DFT results

PET-OMat-S (machine-learned potential) gives CaHfIr2Al (I-4m2) a V/N of 20.3 Å³/atom.

DFT-r2SCAN gives TiTa3Si2 (P21/m) an elastic shear modulus of 114 GPa and an E of 286 GPa.

DFT-PBEsol predicts that SnTe4Zr (I-4, No. 82) has a lowest q = 0 optical phonon frequency ν_opt (minus sign if imaginary) of 24.43 1/cm.

r2SCAN+U shifted to the HSE06 gap gives K(UO2)2(C2O4)2(OH)·2H2O (P21/m, No. 11) a direct absorption edge (α = 1 μm⁻¹) of 4.38 eV, a calculated absorption onset relative to the band gap of 0.05 eV, a direct absorption edge (α = 10 μm⁻¹) of 4.69 eV, an α_dir(589 nm) of 0.00 per μm and a η_max of an ideal 0.5 μm thick solar cell (direct transitions only) of 0.0 %.

r2SCAN+rVV10 gives Ga3AlSb4 (P-43m) a V/N of 28.6 Å³/atom.

DFT-HSE06 gives tetragonal SrSnO3 (I4/mcm) a calculated band gap of 3.48 eV. Measurements on SrSnO3 (orthorhombic perovskite, Pnma) find a band gap of 4.27 eV (indirect).

CCSD(T) embedded in RPA+ gives Zn migration by the interstitial mechanism in BN (hexagonal, charge +2) (remark: this method missed its lab check) a (0 0 1) in-plane migration barrier of 0.35 eV.

DFT-r2SCAN predicts that YbCu4Cd (F-43m) has a bulk modulus B of 105 GPa.